First-principles data

Ni5MnSc6 (space group Pmma) by DFT-r2SCAN => formation energy relative to the convex hull 40 meV per atom, cohesive energy Ec 4.59 eV/atom, density of states at the Fermi level 0.64 per eV per atom, band value of the electronic specific heat coefficient 18.0 mJ/(mol K²), mass density 5.27 g/cc
SnRhSr (space group P4/nmm) by DFT-r2SCAN => formation energy relative to the convex hull 18 meV per atom, cohesive energy Ec 4.18 eV/atom, density of states at the Fermi level 0.73 per eV per atom, band value of the electronic specific heat coefficient 5.13 mJ/(mol K²), mass density 6.62 g/cc, spin-orbit-corrected formation energy per atom -0.677 eV/atom
Y4GaSe3 (space group Cmmm) by DFT-r2SCAN => formation energy relative to the convex hull 16 meV per atom, cohesive energy Ec 5.11 eV/atom, density of states at the Fermi level 0.36 per eV per atom, band value of the electronic specific heat coefficient 6.88 mJ/(mol K²), mass density 5.59 g/cc
Pd2Y2Ge3 (space group Cmcm) by DFT-r2SCAN => formation energy relative to the convex hull 4 meV per atom, cohesive energy Ec 4.92 eV/atom, density of states at the Fermi level 0.44 per eV per atom, band value of the electronic specific heat coefficient 7.28 mJ/(mol K²), mass density 7.55 g/cc
palladium diselenide (PdSe2) (space group R-3m) by r²SCAN+rVV10 => formation energy relative to the convex hull 38 meV per atom, cohesive energy Ec 3.57 eV/atom, density of states at the Fermi level 0.21 per eV per atom, band value of the electronic specific heat coefficient 1.53 mJ/(mol K²), mass density 6.67 g/cc [observed: PdSe2 (distorted pyrite-type orthorhombic, Pbca): density 6.77 g/cm³]
Ru2Ti3Zr (space group P4/mmm) by DFT-r2SCAN => formation energy relative to the convex hull 43 meV per atom, cohesive energy Ec 5.92 eV/atom, density of states at the Fermi level 0.63 per eV per atom, band value of the electronic specific heat coefficient 8.88 mJ/(mol K²), mass density 7.48 g/cc
Sn5Te6 (space group C2/m) by r²SCAN+rVV10 => formation energy relative to the convex hull 14 meV per atom, cohesive energy Ec 3.19 eV/atom, density of states at the Fermi level 0.45 per eV per atom, band value of the electronic specific heat coefficient 11.7 mJ/(mol K²), mass density 6.38 g/cc, spin-orbit-corrected formation energy per atom -0.242 eV/atom
AuPd3 (space group I4/mmm) by DFT-r2SCAN => formation energy relative to the convex hull 0.0 meV per atom, cohesive energy Ec 3.99 eV/atom, density of states at the Fermi level 1.16 per eV per atom, band value of the electronic specific heat coefficient 10.96 mJ/(mol K²), mass density 13.76 g/cc, spin-orbit-corrected formation energy per atom -0.065 eV/atom